First-principles data

| crystal | symmetry | theory | remark | result |
|---|---|---|---|---|
| CsLiSnCl$_4$ | P2$_1$/m, no. 11 | r2SCAN+rVV10 | - | energy above the hull (EAH) 45 meV/atom; cohesive energy per atom 3.38 eV per atom; volumetric mass density 3.35 g/cm^3; energy of formation including the spin-orbit interaction -1.790 eV per atom |
| amorphous As38Ge29Se33 | - | r2SCAN+rVV10 | a learned potential made the glass | clamped-ion relative permittivity 12.2; relative permittivity ε$_r$ (static) 18.0 |